Calculated properties

| Formula | Symmetry | Functional | Bader partial charge averaged over Ta sites [e] | Bader partial charge averaged over W sites [e] | Bader partial charge averaged over Mo sites [e] |
|---|---|---|---|---|---|
| Ta2W3Mo | Cmmm | DFT (r2SCAN) | 0.71 | -0.49 | 0.07 |